Simulation summary

PdP2O6 in Pmna, at 600 K by r²SCAN -> lattice thermal conductivity along the a axis within a single 100 nm grain 4.0 W/m·K, grain-interior phonon thermal conductivity parallel to b at 100 nm grain size 7.0 W/m·K, κ$_{L}$ ∥ c (within one 100 nm grain) 4.5 W/m·K
Ba2Y3Si2O8F5 in Pba2, at 300 K by r²SCAN -> lattice thermal conductivity along the a axis within a single 100 nm grain 1.4 W/m·K, grain-interior phonon thermal conductivity parallel to b at 100 nm grain size 1.3 W/m·K, κ$_{L}$ ∥ c (within one 100 nm grain) 1.1 W/m·K
ErCrTeO$_{6}$ in P$\bar{3}$1c, No. 163, absolute temperature 300 K by r2SCAN+U -> lattice thermal conductivity along the a axis within a single 100 nm grain 7.9 W/m·K, grain-interior phonon thermal conductivity parallel to b at 100 nm grain size 7.9 W/m·K, κ$_{L}$ ∥ c (within one 100 nm grain) 6.5 W/m·K
WO2F2 in Cmcm, at 600 K by r2SCAN+rVV10 -> lattice thermal conductivity along the a axis within a single 100 nm grain 4.6 W/m·K, grain-interior phonon thermal conductivity parallel to b at 100 nm grain size 4.5 W/m·K, κ$_{L}$ ∥ c (within one 100 nm grain) 0.90 W/m·K
CuAlSiSe$_{4}$ in I$\bar{4}$, No. 82, absolute temperature 600 K by r²SCAN -> lattice thermal conductivity along the a axis within a single 100 nm grain 1.6 W/m·K, grain-interior phonon thermal conductivity parallel to b at 100 nm grain size 1.6 W/m·K, κ$_{L}$ ∥ c (within one 100 nm grain) 2.1 W/m·K
SrCa$_{2}$S$_{3}$ in P$\bar{3}$m1, No. 164, absolute temperature 300 K by r²SCAN -> lattice thermal conductivity along the a axis within a single 100 nm grain 7.0 W/m·K, grain-interior phonon thermal conductivity parallel to b at 100 nm grain size 7.0 W/m·K, κ$_{L}$ ∥ c (within one 100 nm grain) 4.2 W/m·K
Ca$_{3}$Ta$_{2}$O$_{8}$ in Cmce, No. 64, absolute temperature 600 K by r²SCAN -> lattice thermal conductivity along the a axis within a single 100 nm grain 2.3 W/m·K, grain-interior phonon thermal conductivity parallel to b at 100 nm grain size 1.6 W/m·K, κ$_{L}$ ∥ c (within one 100 nm grain) 2.0 W/m·K
RbKS in Pnma, No. 62, absolute temperature 300 K by r2SCAN+rVV10 -> lattice thermal conductivity along the a axis within a single 100 nm grain 0.73 W/m·K, grain-interior phonon thermal conductivity parallel to b at 100 nm grain size 0.88 W/m·K, κ$_{L}$ ∥ c (within one 100 nm grain) 0.91 W/m·K
beta-NiB$_{4}$O$_{7}$, absolute temperature 600 K by r2SCAN+U -> lattice thermal conductivity along the a axis within a single 100 nm grain 9.3 W/m·K, grain-interior phonon thermal conductivity parallel to b at 100 nm grain size 9.5 W/m·K, κ$_{L}$ ∥ c (within one 100 nm grain) 11 W/m·K
RbVCl$_{3}$ in P6$_{3}$/mmc, No. 194, absolute temperature 300 K by r2SCAN+U+rVV10 -> lattice thermal conductivity along the a axis within a single 100 nm grain 0.42 W/m·K, grain-interior phonon thermal conductivity parallel to b at 100 nm grain size 0.42 W/m·K, κ$_{L}$ ∥ c (within one 100 nm grain) 2.8 W/m·K
Ba2Mg2B2TeO10 in Cmce, at 300 K by r²SCAN -> lattice thermal conductivity along the a axis within a single 100 nm grain 3.5 W/m·K, grain-interior phonon thermal conductivity parallel to b at 100 nm grain size 2.4 W/m·K, κ$_{L}$ ∥ c (within one 100 nm grain) 2.0 W/m·K
Cs3MnO3 in P-1, at 300 K by r2SCAN+U -> lattice thermal conductivity along the a axis within a single 100 nm grain 0.78 W/m·K, grain-interior phonon thermal conductivity parallel to b at 100 nm grain size 0.70 W/m·K, κ$_{L}$ ∥ c (within one 100 nm grain) 0.72 W/m·K
YAlS$_{3}$ in Pnma, No. 62, absolute temperature 300 K by r²SCAN -> lattice thermal conductivity along the a axis within a single 100 nm grain 2.1 W/m·K, grain-interior phonon thermal conductivity parallel to b at 100 nm grain size 2.1 W/m·K, κ$_{L}$ ∥ c (within one 100 nm grain) 1.8 W/m·K
BiCuS in P1, at 300 K by r²SCAN -> lattice thermal conductivity along the a axis within a single 100 nm grain 1.3 W/m·K, grain-interior phonon thermal conductivity parallel to b at 100 nm grain size 0.88 W/m·K, κ$_{L}$ ∥ c (within one 100 nm grain) 0.44 W/m·K
UCu3K2S5 in Cmcm, No. 63, at a temperature of 300 K by r²SCAN (remark: metallic, and in good metals electrons carry most of the heat; the lattice part leaves out scattering by electrons, so may be too high) -> lattice thermal conductivity along the a axis within a single 100 nm grain 2.2 W/m·K, grain-interior phonon thermal conductivity parallel to b at 100 nm grain size 0.51 W/m·K, κ$_{L}$ ∥ c (within one 100 nm grain) 0.85 W/m·K
brannerite-type CdV2O6 in C2/m, at 300 K by r²SCAN -> lattice thermal conductivity along the a axis within a single 100 nm grain 2.3 W/m·K, grain-interior phonon thermal conductivity parallel to b at 100 nm grain size 6.1 W/m·K, κ$_{L}$ ∥ c (within one 100 nm grain) 2.7 W/m·K
PrTeCl in P4/nmm, at 300 K by r2SCAN+rVV10 -> lattice thermal conductivity along the a axis within a single 100 nm grain 4.0 W/m·K, grain-interior phonon thermal conductivity parallel to b at 100 nm grain size 4.0 W/m·K, κ$_{L}$ ∥ c (within one 100 nm grain) 2.7 W/m·K
double perovskite NaGdMgWO$_{6}$, absolute temperature 600 K by r²SCAN -> lattice thermal conductivity along the a axis within a single 100 nm grain 1.9 W/m·K, grain-interior phonon thermal conductivity parallel to b at 100 nm grain size 2.0 W/m·K, κ$_{L}$ ∥ c (within one 100 nm grain) 1.7 W/m·K
K2CaMgSb2 in P-4m2, at 300 K by r2SCAN+rVV10 -> lattice thermal conductivity along the a axis within a single 100 nm grain 1.9 W/m·K, grain-interior phonon thermal conductivity parallel to b at 100 nm grain size 1.9 W/m·K, κ$_{L}$ ∥ c (within one 100 nm grain) 0.84 W/m·K